Crystal & Space group & Method & Volume of the unit cell [Å³] & Number of atoms in the cell \\
\hline
Zn2Rh3Ba & P6/mmm, hexagonal & PBEsol & 106.6 & 6 \\